According to PBEsol, AlIrMo₄Nb₂ (space group Pm) has a volume of the conventional unit cell of 124.6 Å³ and a number of atoms in the cell of 8.

According to HSE06, Al₅CoCu₂NiRu (space group Amm2) has a unit-cell volume (Z = 2) of 253.1 Å³.

According to r²SCAN, BaCu4O5 (space group C2/m) has a volume of the conventional unit cell of 1150 Å³, a number of atoms in the cell of 80 and a volume per atom of 14.37 Å³.

At the PBEsol level, silica (space group P2₁/c) shows a unit cell volume of 354.7 Å³ and a number of formula units Z of 8.